First-principles data

HSE06 hybrid DFT run on calcium sulfate [P4_2/mcm] finished: calculated minimum vertical gap between the valence and conduction bands = 6.52 eV
PBE+D3(BJ) run on WVS3Se [P3m1], Cr substituting for vanadium, 1 in 4 finished: near-Fermi-level density of states (DOS, window half-width ≈ 0.4 eV) = 0.299 states/eV per atom, spin polarization around the Fermi energy = -30.04 %, total magnetization of the cell = 2.154 μ_B, max. atomic spin moment m_s = 0.957 μ_B
r2SCAN meta-GGA run on MgZn4O5 [I-4], (100) surface, 7.2 Å film (remark: doubtful: it includes the strain energy of another functional's geometry) finished: specific surface energy = 1.93 J m-2
DFT (PBE) run on silver telluride [R3] finished: volumetric mass density = 3.77 g/cm^3, decomposition energy (negative if stable) = 112 meV per atom, cohesive energy per atom = 2.43 eV/atom; vs experimental value: Ag2Te (P21/c): cohesive energy 2.82 eV per atom (heats of formation); Ag2Te (α, monoclinic, P21/c): density 8.41 g/cm³
PET-OMAD-S+D3(BJ) (machine-learned potential) run on In4Al4S3Se5 [Pm] finished: G_Hill = 16.62 GPa, Hill Young's modulus E_H = 43.24 GPa, maximum phonon frequency at Γ (simulation cell) = 425.7 cm-1, ν_H = 0.300
PET-OMAD-S (machine-learned potential) run on BaCd3O4 [Pm-3m] (remark: doubtful: the cell and its end members may not have kept one structure) finished: CdO–BaO mixing energy (Fm-3m endmembers as reference) = 184.3 meV per atom
r2SCAN+rVV10 run on ThAl2 [P6/mmm], (10-11) surface finished: specific surface energy = 1.50 J m-2
r2SCAN+rVV10 run on tetratitanium heptoxide [C2/m] finished: calculated band-gap energy = 0.00 eV; vs experimental value: Ti4O7 (phase not stated): optical gap 0.25 eV (low-temperature phase, approximate, optical absorption onset)